Simulation summary

We ran r²SCAN on PmCuOSe (P4/nmm, no. 129) (remark: 4f moments left out) and found that its total magnetic moment is 0.00 μB per formula unit. We ran r²SCAN on tungsten chromium silicide (W4CrSi3) (I4/mcm, no. 140) and found that its total magnetic moment per formula unit is 0.00 μB. We ran r2SCAN+rVV10 on Cs3Tl2Cl5 (P4/mmm) and found that its magnetic moment per formula unit is 0.00 μB. When KCe2Cl4F3 (Cmmm, no. 65) is calculated with r2SCAN+U, the net magnetic moment is 2.0 μB per formula unit.